According to PET-OMAD-S (machine-learned potential), hexagonal Ti5Si3 in P63/mcm has a conventional cell volume of 240.7 Å³ and a number of formula units Z of 2.